{"compound": "Ta5CoSi2", "space_group": "P-4m2", "method": "MS0", "cell volume V [Å³]": 122.8, "number of atoms in the cell": 8}
{"compound": "YIn2AlSb4", "space_group": "I4/mmm", "method": "DFT (PBEsol)", "volume of the unit cell [Å³]": 435.0, "number of atoms in the cell": 16}
{"compound": "RbKSn4", "space_group": "Cm", "method": "r2SCAN meta-GGA", "cell volume [Å³]": 424.6, "number of atoms in the cell": 12}
{"compound": "Ti4MgCd", "space_group": "Cmmm", "method": "HSE06 hybrid DFT", "conventional cell volume (12 atoms) [Å³]": 220.2}
{"compound": "Cs2ZnTe2", "space_group": "C2/m", "method": "r2SCAN+rVV10", "conventional cell volume [Å³]": 890.0, "number of formula units Z": 4}
{"compound": "AgCNTe", "space_group": "Pnnm", "method": "HSE06 hybrid DFT", "volume of the unit cell (16 atoms) [Å³]": 443.4}
{"compound": "SrB6", "space_group": "Pm-3m", "method": "DFT (PBEsol)", "unit cell volume [Å³]": 72.66, "number of atoms in the cell": 7, "volume per atom [Å³]": 10.38}
{"compound": "La2YIn3Se5S", "space_group": "P1", "method": "r2SCAN meta-GGA", "volume of the unit cell [Å³]": 364.0, "number of atoms in the cell": 12}
{"compound": "NaCuO2", "space_group": "Cmcm", "method": "BEEF-vdW", "cell volume [Å³]": 224.3, "number of atoms in the cell": 16}
{"compound": "Cs2AgSbCl6 double perovskite", "method": "DFT (PBE)", "unit-cell volume (Z = 4) [Å³]": 1283, "volume per atom [Å³]": 32.08}
{"compound": "ZrTiO4", "space_group": "I-4m2", "method": "RPBE", "volume of the conventional unit cell (12 atoms) [Å³]": 160.2}
{"compound": "InGaSc2O6", "space_group": "Cm", "method": "MACE-MPA-0 (machine-learned potential)", "unit cell volume [Å³]": 243.7, "number of formula units Z": 2}